zinc-blende BN by diffusion Monte Carlo on cohesion (with LDA's fixed nodes, against r2SCAN) → correction by diffusion Monte Carlo to the cohesive energy 0.02 eV per atom
chalcopyrite BeSiN2 (I-42d) by diffusion Monte Carlo on cohesion (with LDA's fixed nodes, against r2SCAN) → correction by diffusion Monte Carlo to the cohesive energy -0.04 eV per atom
tetragonal BaC2 (I4/mmm) by diffusion Monte Carlo on cohesion (with LDA's fixed nodes, against r2SCAN) → correction by diffusion Monte Carlo to the cohesive energy -0.01 eV per atom
Si2(CN2)N2 (Aea2) by diffusion Monte Carlo on cohesion (with LDA's fixed nodes, against r2SCAN) → correction by diffusion Monte Carlo to the cohesive energy 0.02 eV per atom